{"formula": "AlGeNi2", "sg": "Fm-3m, no. 225", "xc": "r²SCAN", "mass density [g cm⁻³]": 7.58, "ΔE vs. competing phases [meV atom⁻¹]": 121, "atomization energy per atom [eV per atom]": 4.54, "density of states at the Fermi level [per eV per atom]": 0.33}
{"formula": "Li2BaBeAs2", "sg": "I4/mmm", "case": "no spin", "xc": "r²SCAN", "mass density [g cm⁻³]": 3.69, "atomization energy per atom [eV per atom]": 3.26}
{"formula": "NiPd2Zn", "sg": "P4/mmm, no. 123", "xc": "r²SCAN", "mass density [g cm⁻³]": 10.46, "atomization energy per atom [eV per atom]": 3.87, "density of states at the Fermi level [per eV per atom]": 0.411}
{"formula": "MgAgSb", "sg": "P-1", "xc": "r²SCAN", "mass density [g cm⁻³]": 5.93, "ΔE vs. competing phases [meV atom⁻¹]": 87, "atomization energy per atom [eV per atom]": 2.58, "density of states at the Fermi level [per eV per atom]": 0.24}